DFT results

At the r²SCAN level, TiTaC2 (space group P4/mmm, tetragonal) shows a bare Drude plasma energy of 6.43 eV, a ħω of the lowest plasmon of 23.34 eV, a total solar absorptance of an opaque surface of 47 %, a fraction of daylight transmitted by a 10-nm-thick film of 46 %, a bandwidth of hyperbolic dispersion of 0.00 eV and a mean ε2 over 800–2500 nm (interband only, no Drude term) of 7.9.

At the r²SCAN level, Y4RhAl (space group F-43m, cubic) shows a bare Drude plasma energy of 1.26 eV, a ħω of the lowest plasmon of 12.40 eV, a total solar absorptance of an opaque surface of 43 %, a fraction of daylight transmitted by a 10-nm-thick film of 23 % and a mean ε2 over 800–2500 nm (interband only, no Drude term) of 42.

According to r2SCAN+rVV10, Cu2InTe3 (space group Imm2) has a bare Drude plasma energy of 3.31 eV, a lowest bare plasma energy over all polarisations of 2.98 eV, a ħω of the lowest plasmon of 1.41 eV, a width of the transparent region above the plasmon frequency of 0.00 eV, a total solar absorptance of an opaque surface of 65 % and a fraction of daylight transmitted by a 10-nm-thick film of 55 %.

According to r²SCAN, Y5Ni6 (space group Cmmm, orthorhombic) has a bare Drude plasma energy of 3.31 eV, a lowest bare plasma energy over all polarisations of 2.09 eV, a ħω of the lowest plasmon of 9.01 eV, a Q_LSP (−ε′/ε″) at 633 nm of 0.25, a total solar absorptance of an opaque surface of 39 % and a fraction of daylight transmitted by a 10-nm-thick film of 22 %.

According to r²SCAN, LaFeAl9 (space group P6_3/mmc, hexagonal) has a bare Drude plasma energy of 3.62 eV, a ħω of the lowest plasmon of 15.01 eV, a Q_LSP (−ε′/ε″) at 633 nm of 0.20, a total solar absorptance of an opaque surface of 33 %, a fraction of daylight transmitted by a 10-nm-thick film of 13 % and a bandwidth of hyperbolic dispersion of 0.00 eV.

According to r²SCAN, ScNiSi (space group Pnma, orthorhombic) has a bare Drude plasma energy of 3.37 eV, a lowest bare plasma energy over all polarisations of 2.42 eV, a ħω of the lowest plasmon of 16.99 eV, a total solar absorptance of an opaque surface of 49 %, a fraction of daylight transmitted by a 10-nm-thick film of 29 % and a bandwidth of hyperbolic dispersion of 0.00 eV.

At the r²SCAN level, Hf2Co (space group Fd-3m) shows a bare Drude plasma energy of 1.91 eV, a ħω of the lowest plasmon of 18.28 eV, a total solar absorptance of an opaque surface of 43 %, a fraction of daylight transmitted by a 10-nm-thick film of 19 % and a mean ε2 over 800–2500 nm (interband only, no Drude term) of 42.

According to r²SCAN, Ca3Cu2Ga4 (space group C2/m, monoclinic) has a bare Drude plasma energy of 3.94 eV, a lowest bare plasma energy over all polarisations of 2.87 eV, a ħω of the lowest plasmon of 12.78 eV, a Q_LSP (−ε′/ε″) at 633 nm of 0.62, a total solar absorptance of an opaque surface of 37 % and a fraction of daylight transmitted by a 10-nm-thick film of 29 %.

At the r²SCAN level, V2Ni9As (space group P4/mmm, tetragonal) shows a bare Drude plasma energy of 2.39 eV, a lowest bare plasma energy over all polarisations of 1.72 eV, a ħω of the lowest plasmon of 15.90 eV, a Q_LSP (−ε′/ε″) at 633 nm of 0.17, a total solar absorptance of an opaque surface of 35 % and a fraction of daylight transmitted by a 10-nm-thick film of 12 %.

According to r2SCAN+rVV10, Te (space group Pnnm, orthorhombic) has a bare Drude plasma energy of 6.81 eV, a lowest bare plasma energy over all polarisations of 1.76 eV, a ħω of the lowest plasmon of 5.72 eV, a total solar absorptance of an opaque surface of 37 % and a bandwidth of hyperbolic dispersion of 1.41 eV.

According to r²SCAN, TaRuRhGe (space group I-4m2, tetragonal) has a bare Drude plasma energy of 2.71 eV, a lowest bare plasma energy over all polarisations of 1.98 eV, a ħω of the lowest plasmon of 22.63 eV, a total solar absorptance of an opaque surface of 46 %, a fraction of daylight transmitted by a 10-nm-thick film of 16 % and a bandwidth of hyperbolic dispersion of 0.00 eV.

According to r²SCAN, In2Ga2Sn (space group C2/m, monoclinic) has a bare Drude plasma energy of 8.79 eV, a lowest bare plasma energy over all polarisations of 7.57 eV, a ħω of the lowest plasmon of 12.35 eV, a Q_LSP (−ε′/ε″) at 633 nm of 1.7, a total solar absorptance of an opaque surface of 13 % and a fraction of daylight transmitted by a 10-nm-thick film of 12 %.

According to r²SCAN, ThBC (space group P4122) has a bare Drude plasma energy of 3.40 eV, a lowest bare plasma energy over all polarisations of 3.32 eV, a ħω of the lowest plasmon of 15.71 eV, a total solar absorptance of an opaque surface of 51 %, a fraction of daylight transmitted by a 10-nm-thick film of 41 % and a bandwidth of hyperbolic dispersion of 0.00 eV.

At the r²SCAN level, Hf3CuZn12 (space group P4/mmm, tetragonal) shows a bare Drude plasma energy of 4.69 eV, a lowest bare plasma energy over all polarisations of 3.05 eV, a ħω of the lowest plasmon of 14.27 eV, a Q_LSP (−ε′/ε″) at 633 nm of 0.45, a total solar absorptance of an opaque surface of 37 % and a fraction of daylight transmitted by a 10-nm-thick film of 27 %.

According to r²SCAN, Sr2HfTaO6 (space group Fm-3m, cubic) has a bare Drude plasma energy of 3.70 eV, a ħω of the lowest plasmon of 1.67 eV, a width of the transparent region above the plasmon frequency of 0.10 eV, a total solar absorptance of an opaque surface of 57 %, a fraction of daylight transmitted by a 10-nm-thick film of 95 % and a mean ε2 over 800–2500 nm (interband only, no Drude term) of 0.05.

According to r2SCAN+U, FeCr2IrO8 (space group Cmmm) has a bare Drude plasma energy of 2.36 eV, a lowest bare plasma energy over all polarisations of 2.06 eV, a ħω of the lowest plasmon of 9.64 eV, a total solar absorptance of an opaque surface of 66 %, a fraction of daylight transmitted by a 10-nm-thick film of 67 % and a bandwidth of hyperbolic dispersion of 0.00 eV.